DFT results

Within HSE06, O5 Rb1 Ti1 U1 (C2/c) is found to have a sizes of the largest moments within atomic spheres (U) of 0.88 μB.

Within r2SCAN with HSE06 band edges, antisite Ti on the La sublattice in La2 O7 Ti2 (P2₁) (position 2a, x/a = 0.35, y/b = 0.54, z/c = 0.89) (remark: further charges may be stable) is found to have a transition level above valence band (+1/0) of 3.49 eV and a transition level below conduction band (+1/0) of 1.00 eV.

Within HSE06, CsKLi4Se2S (P4/nmm) is found to have a computed band gap of 3.5 eV.

Within r2SCAN, Au2 Ca4 Sr1 (P2₁/m) is found to have a resistivity times mean free path along worst axis of 27.9 ×10⁻¹⁶ Ω m².